First-principles data

Compound	Space group	Theory	Volume of the conventional unit cell [Å³]	Number of atoms in the cell
RuS2	P63/mmc, #194	rev-vdW-DF2	105.8	6